Simulation summary

MACE-MPA-0+D3(BJ) (machine-learned potential) run on CH3Cl3Sn (Pnma, no. 62) finished: unit cell volume = 667.3 Å³, number of atoms in the cell = 32
DFT (LDA) run on CdZnSe2 (P-4m2, no. 115) finished: volume of the conventional unit cell (4 atoms) = 98.95 Å³, volume per atom = 24.74 Å³
r2SCAN+rVV10 run on RbTlNi3S4 (R3m, no. 160) finished: cell volume (hexagonal axes) = 599.9 Å³, number of formula units Z = 3
DFT-PBEsol run on Mg2STe (P3m1, no. 156) finished: conventional cell volume = 110.0 Å³, number of formula units Z = 1